DFT results

Mo₂Fe₃Si (molybdenum iron silicide) (space group P4₃32) | r²SCAN | energy gain ΔE of the spin-spiral (SS) state vs. the lowest collinear state: 0.0 meV per magnetic atom | spin-spiral rotation angle per unit length: 0 ° per nm | angle away from parallel or antiparallel alignment for the spiral's nearest rotating spins: 0.00 degrees | fractional lowering of the spin-twist energy by competing exchange: 15 %